When Sc2Hf2Zr intermetallic [R-3m] is calculated with MACE-MPA-0 (machine-learned potential), the unit-cell volume (hexagonal axes) is 348.2 Å³ and the number of atoms in the cell is 15.
We ran r²SCAN on Al3In3Sb5As [P3m1] and found that its cell volume is 373.3 Å³, its number of atoms in the cell is 12 and its volume per atom is 31.11 Å³.
We ran vdW-DF2 on NaCl-type SnTe and found that its volume of the conventional unit cell (8 atoms) is 297.0 Å³ and its volume per atom is 37.13 Å³.
We ran GGA-PBEsol on the cesium zinc tin sulfide Cs6ZnSnS6 [Cm] and found that its unit cell volume is 992.2 Å³ and its number of atoms in the cell is 28.
We ran r²SCAN+rVV10 on Y3AsSe6 [Cmc21] and found that its unit-cell volume (40 atoms) is 1042 Å³ and its volume per atom is 26.05 Å³.
When the scandium aluminum tantalum oxide ScAlTa2O8 [Cmmm] is calculated with HSE06, the volume of the unit cell (Z = 2) is 265.2 Å³.
When Ir3Ni2Cu intermetallic [P3m1] is calculated with GGA-PBEsol, the unit cell volume (Z = 1) is 76.16 Å³.
We ran r²SCAN+rVV10 on the zirconium oxide Zr2O [P312] and found that its volume of the unit cell is 286.2 Å³, its number of atoms in the cell is 18 and its volume per atom is 15.90 Å³.